Within the study of adsorption in HSE06+D4 (starting from r²SCAN's structures), the (001) surface of HfZr2N4 [Cmcm] (remark: at this coverage) is found to have a ΔE_H* (HSE06+D4) of -1.28 eV.